Calculated properties

Formula; Space group; Method; Mean spins with what they induce (Cu) [μB]
Cs2KCu2Cl6; C2/m, no. 12; r²SCAN; 0.50